formula  space group  system  theory  remark  result
AlRh2La2  C2/c, No. 15  -  r2SCAN  -  formation energy -0.84 eV/atom
PbTe0.371Se0.629  Fm-3m  random alloy  HSE06  -  calculated band gap 0.86 eV
Os3Eu2B5  C2, No. 5  (100) surface plane, outermost layer Eu, subsurface B  r2SCAN  -  outer atoms move out from slab middle (Eu) 0.03 Å
GaCuIrFe  F-43m, No. 216  -  r2SCAN  -  mean Bader charge (Fe) 0.64 e; mean Bader charge (Ir) -1.25 e; mean Bader charge (Cu) 0.07 e; mean Bader charge (Ga) 0.54 e
C12H14O10  P-1, No. 2  -  r²SCAN+rVV10  -  energy above hull 165 meV/atom; cohesive energy 4.90 eV/atom; density 1.66 g/cm³
double perovskite NbYbSr2O6  -  at 600 K  r2SCAN  -  lattice thermal conductivity within one 100 nm grain (a) 1.6 W/(m K); lattice thermal conductivity within one 100 nm grain (b) 1.5 W/(m K); lattice thermal conductivity within one 100 nm grain (c) 1.6 W/(m K)
Al3Ni4Li  P4/mmm, No. 123  -  r2SCAN  -  states at the Fermi level 0.40 per eV per atom
Mg3Se2S  I-4m2, No. 119  (114) surface plane  r²SCAN+rVV10  -  surface energy 0.82 J/m2
InTlAgCa  Pmma, No. 51  -  r2SCAN  -  bulk modulus 50 GPa
GaCuSr2O3S  P4/nmm, No. 129  -  r²SCAN + spin-orbit coupling  The undoped crystal's own electrons and holes change the coefficient by 10 μV/K or more up to 10¹⁸ per cm³ at 900 K, and the second set's often at heavier doping and lower temperature too. Those values hang on the gap, and on giving electrons and holes the same relaxation time. r2SCAN usually makes a gap too narrow. HSE06 gives these bands a gap of 2.05 eV  undoped Seebeck coefficient (600 K) -649 μV/K; undoped Seebeck coefficient (900 K) -449 μV/K
HgCuTe2  I-42d, No. 122  (213) surface plane  r²SCAN+rVV10  -  surface energy 0.45 J/m2
Sc2Se3 (scandium(III) selenide)  C2/c, No. 15  (10-1) surface plane, outermost layer Sc2Se3, subsurface Sc2Se3  r2SCAN  -  surface energy 0.48 J/m2
SnZrSe4  P2/m, No. 10  -  r²SCAN+rVV10  -  calculated band gap with spin-orbit coupling 0.00 eV
TiVC  I-4m2  -  HSE06  -  density of states within about 0.2 eV of the Fermi level 0.350 states/eV per atom
AgB3O5  Pna21, No. 33  (100) surface plane, outermost layer O, subsurface O and B, from the bulk band edges  r2SCAN  -  surface electron affinity 5.30 eV
CsGa4O4H3F8  Cm, No. 8  -  derived from HSE06, and from the study of self-trapping (r²SCAN, with the carrier's self-interaction removed), with any spin-orbit correction  -  calculated band gap, with any spin-orbit shift, less the depth of the self-trapped hole's level 1.75 eV
EuAgK2Cl6  R-3m, No. 166  -  r²SCAN+rVV10  -  field gradient Vzz (Cl) 5.95 ×10²¹ V/m²; field gradient's asymmetry (Cl) 0.06; quadrupole coupling size (Cl) 11.8 MHz; highest NQR line (Cl) 5.88 MHz
AuAgS4  P2/c, No. 13  at 300 K  r2SCAN  -  lattice thermal conductivity within one 100 nm grain (a) 1.4 W/(m K); lattice thermal conductivity within one 100 nm grain (b) 0.64 W/(m K); lattice thermal conductivity within one 100 nm grain (c) 2.1 W/(m K)
La3GeP  Pmmn, No. 59  -  r²SCAN+rVV10  -  elastic constant (C11) 105 GPa; elastic constant (C12) 38.9 GPa; elastic constant (C13) 48.1 GPa; elastic constant (C22) 101 GPa; elastic constant (C23) 31.5 GPa; elastic constant (C33) 99.9 GPa
C11H16N2O2SiW  P-1  -  r²SCAN+rVV10  -  mean Bader basin volume (N) 14.0 Å³; mean Bader basin volume (H) 6.9 Å³; mean Bader basin volume (W) 15.3 Å³; mean Bader basin volume (Si) 4.6 Å³; mean Bader basin volume (C) 12.4 Å³; mean Bader basin volume (O) 18.7 Å³
filled skutterudite Fe4ThP12  -  -  HSE06  -  calculated band gap 1.08 eV
YSc(AsO4)2  I-4m2  -  r2SCAN  -  bulk modulus 147 GPa
Sn6Mn6Mg  P6/mmm, No. 191  double counting: fixed, kelvin: 600  r²SCAN+DMFT at 600 K with a fixed double counting  -  magnetic ions' share of the states at the poorer edge of the gap by DMFT, taken as 0 if there is no gap or a wide band sets it 0.00 %
CrMnRhGa  F-43m  -  r²SCAN + spin-orbit coupling  -  spin magnetisation 0.22 T
Cr2NiSe4  C2/m, No. 12  -  r2SCAN  without LO-TO splitting  highest zone-center phonon 293 cm-1
NpYTl2Cl8  P2/m, No. 10  -  r²SCAN+rVV10  -  site moments (Np) 3.66 μB
La3N2  P-3m1  -  r²SCAN+rVV10  -  absorption of a small sphere in water (400 to 700 nm) 21 μm²/μm³; absorption of a small sphere in water (700 to 1350 nm) 13 μm²/μm³
Zn2MgTe3  Cc, No. 9  zinc-on-tellurium antisite (ZnTe), site 4a at 0.37 0.24 0.63, in the growth that favours it most  r²SCAN+rVV10 with HSE06 band edges  -  formation energy with Fermi level in mid gap 2.75 eV
ScPtAgO4  Imma, No. 74  -  r2SCAN  -  field gradient Vzz (Ag) 2.28 ×10²¹ V/m²; field gradient's asymmetry (Ag) 0.05; field gradient Vzz (Sc) -5.90 ×10²¹ V/m²; field gradient's asymmetry (Sc) 0.59; quadrupole coupling size (Sc) 31.4 MHz; highest NQR line (Sc) 6.48 MHz
Bi6GaCa5  C2/m, No. 12  -  r²SCAN+rVV10  -  volume 29.4 Å³/atom
SrTbCuS3  Cmcm  -  r2SCAN  -  formation energy -1.96 eV/atom
Pnma Co2Si(100) on I-42m NiSi3P4(100)  -  -  r²SCAN+rVV10 with HSE06 band edges  this method failed a lab check: a barrier's change between two metals on one substrate  electron barrier 0.35 eV; hole barrier 0.57 eV